{"formula": "C₁₂H₁₄N₂O₆S", "sg": "C2/c", "xc": "r2SCAN+rVV10", "mean Bader charge (C) [e]": 0.48, "mean Bader charge (H) [e]": 0.07, "mean Bader charge (O) [e]": -1.24, "mean Bader charge (N) [e]": -1.40, "mean Bader charge (S) [e]": 3.56}
{"formula": "SnTi₃", "sg": "Pmmn", "xc": "r2SCAN", "electrons per atom (filled shells, Ti 3d)": 3.0, "band centre from the Fermi level (filled shells, Ti 3d) [eV]": -1.39, "electrons per atom (filled shells, Sn 5s)": 1.4, "band centre from the Fermi level (filled shells, Sn 5s) [eV]": -8.37, "electrons per atom (filled shells, Sn 5p)": 3.3, "band centre from the Fermi level (filled shells, Sn 5p) [eV]": -3.22}
{"formula": "α-WB", "observed": "formation enthalpy = -0.326 eV/atom (α, tetragonal Bg α-MoB-type, 298 K)", "xc": "r2SCAN", "energy of formation [eV per atom]": -0.38}
{"formula": "VWFe2", "sg": "P4/mmm", "xc": "PBEsol", "bulk modulus [GPa]": 293}
{"formula": "Np₂LaTl₃S₆", "sg": "C2/m", "xc": "r2SCAN+rVV10", "volume [Å³ per atom]": 27.6}
{"formula": "Pu₂Cl₃F₂", "sg": "C2/m", "xc": "r2SCAN", "energy above hull [meV/atom]": 40, "cohesive energy [eV/atom]": 4.78, "density [g/cm³]": 6.41, "formation energy with spin-orbit coupling [eV/atom]": -2.981}
{"formula": "LiMn2Co2Sb2", "sg": "P-4m2", "xc": "r2SCAN", "energy of formation [eV per atom]": -0.18}
{"formula": "AlIn₆Sb₇", "sg": "R3m", "case": "+1.5% strain along the [11̄00] axis, no transverse cell relaxation", "xc": "BEEF-vdW", "calculated band gap [eV]": 0.00}
{"formula": "4H-SiC", "case": "Cl_C–Sc_Si complex", "xc": "HSE06", "binding energy (positive if they attract) (Cl_C(+3) + Sc_Si(-1) → Cl_C–Sc_Si(+2)) [eV]": 2.25, "binding energy (positive if they attract) (Cl_C(+2) + Sc_Si(-1) → Cl_C–Sc_Si(+1)) [eV]": 1.86, "binding energy (positive if they attract) (Cl_C(+1) + Sc_Si(-1) → Cl_C–Sc_Si(0)) [eV]": 1.40, "binding energy (positive if they attract) (Cl_C(0) + Sc_Si(-1) → Cl_C–Sc_Si(-1)) [eV]": 0.96, "binding energy (positive if they attract) (Cl_C(-1) + Sc_Si(-1) → Cl_C–Sc_Si(-2)) [eV]": 0.74}
{"formula": "CrTa₅", "sg": "C2/m", "case": "-2% uniaxial deformation along [001]", "xc": "r2SCAN", "lattice constant a [Å]": 10.33, "lattice constant b [Å]": 3.222, "lattice constant c [Å]": 6.397, "density [g/cm³]": 15.68, "mean distance to the nearest neighbour [Å]": 2.724, "shortest distance from Ta to its first shell of neighbours [Å]": 2.691}
{"formula": "C₅H₅AgN₂O₄", "sg": "C2/c", "xc": "r2SCAN+rVV10", "field gradient Vzz (Ag) [×10²¹ V/m²]": -10.9, "field gradient's asymmetry (Ag)": 0.95}
{"formula": "MgIrGa", "sg": "I212121", "xc": "r2SCAN", "elastic constant (C44) [GPa]": 85.1, "elastic constant (C55) [GPa]": 79.2, "elastic constant (C66) [GPa]": 39.3}
{"formula": "ScAgBi2", "sg": "P4/nmm", "xc": "r2SCAN+rVV10", "states at the Fermi level [per eV per atom]": 0.30}
{"formula": "Sn2TeS3", "sg": "C2/m", "case": "interstitial H", "xc": "r2SCAN+rVV10 with HSE06 band edges", "transition level above valence band (+1/0) [eV]": 1.03, "transition level below conduction band (+1/0) [eV]": 0.03}
{"formula": "ScZnSb2", "sg": "Cm", "xc": "r2SCAN", "permittivity at 633 nm (ε1)": -1.0, "permittivity at 633 nm (ε2)": 22}
{"formula": "RuCr₈", "sg": "I4/mmm", "case": "(001) biaxial strain, ε = -3%", "xc": "r2SCAN", "lattice constant a [Å]": 8.293, "lattice constant c [Å]": 2.904, "density [g/cm³]": 8.597, "mean distance to the nearest neighbour [Å]": 2.386, "shortest distance from Ru to its first shell of neighbours [Å]": 2.490, "longest distance from Ru to its first shell of neighbours [Å]": 2.904}